DFT results

PBE predicts that Ta3NbC4 in C2/m has a volume of the unit cell of 179.8 Å³ and a number of formula units Z of 2. revPBE gives iron aluminate (FeAl2O4) in Fd-3m a volume of the unit cell of 563.9 Å³ and a number of atoms in the cell of 56. PET-MAD-S 1.6 (machine-learned potential) gives Na2Nb3S6 in R32 a volume of the unit cell (hexagonal axes, Z = 6) of 1297 Å³ and a volume per atom of 19.65 Å³. PBE gives CeNi2SiGe in I4mm a volume of the unit cell of 161.4 Å³, a number of formula units Z of 2 and a volume per atom of 16.14 Å³. MACE-MPA-0 (machine-learned potential) gives Mg2Ni3In in P63/mmc a volume of the unit cell of 183.6 Å³ and a number of formula units Z of 2. rev-vdW-DF2 predicts that gray selenium has a volume of the unit cell of 75.68 Å³, a number of atoms in the cell of 3 and a volume per atom of 25.23 Å³. r2SCAN predicts that RhPd in R-3m has a volume of the unit cell (hexagonal axes, Z = 6) of 171.7 Å³ and a volume per atom of 14.31 Å³. AM05 gives Ba2LaNbO6 in C2/m a volume of the unit cell (20 atoms) of 319.7 Å³. r2SCAN predicts that ordered Cd0.75Zn0.25S0.5Te0.5 in P3m1 has a volume of the unit cell of 228.0 Å³ and a number of atoms in the cell of 8. rigid-ion Morse (force field) predicts that zirconium germanate (ZrGeO4) in P4/nbm has a volume of the unit cell (Z = 2) of 124.6 Å³. r2SCAN gives Sc10Ag8TlCd in I4/mmm a volume of the unit cell of 818.7 Å³ and a number of formula units Z of 2. r2SCAN gives Hf3ZnO in Pm-3m a volume of the unit cell (5 atoms) of 83.15 Å³.